We ran r2SCAN on intermetallic TaMo6 in #12 and found that its electronic density of states at the Fermi level N(EF) is 0.47 per eV per atom. We ran r2SCAN on scandium monogermanide in #141 and found that its electronic density of states at the Fermi level N(EF) is 0.75 per eV per atom. When YZr2RhPt2Zn3 in #38 is calculated with r2SCAN, the electronic density of states at the Fermi level N(EF) is 0.75 per eV per atom. When intermetallic La2YIn9 in #123 is calculated with r2SCAN, the electronic density of states at the Fermi level N(EF) is 0.48 per eV per atom. When intermetallic La2Ni2Ga3Sn in #65 is calculated with r2SCAN, the electronic density of states at the Fermi level N(EF) is 0.58 per eV per atom. We ran r2SCAN on cobalt gold silicide (Co2AuSi4) in #166 and found that its electronic density of states at the Fermi level N(EF) is 0.36 per eV per atom. When Mg4Ag3Bi in R-3m is calculated with r2SCAN, the electronic density of states at the Fermi level N(EF) is 0.28 per eV per atom. When intermetallic HfMoAl in #74 is calculated with r2SCAN, the electronic density of states at the Fermi level N(EF) is 0.71 per eV per atom.